At the DFT-r2SCAN level, CuGa3P2Se2 (P-4m2) shows a mean on site force constant (Cu) of 70 N/m, a mean on site force constant (Ga) of 161 N/m, a mean on site force constant (P) of 200 N/m and a mean on site force constant (Se) of 150 N/m.

At the r²SCAN+rVV10 level, K2ZnTe2 (Ibam) shows a mean on site force constant (K) of 27 N/m, a mean on site force constant (Zn) of 76 N/m and a mean on site force constant (Te) of 70 N/m.

At the DFT-r2SCAN level, triclinic Sr$_2$V$_2$O$_7$ shows a mean on site force constant (Sr) of 95 N/m, a mean on site force constant (V) of 818 N/m and a mean on site force constant (O) of 245 N/m.

According to r²SCAN+rVV10, SiTe$_2$ (I$\bar{4}$2d) has a mean on site force constant (Si) of 184 N/m and a mean on site force constant (Te) of 109 N/m.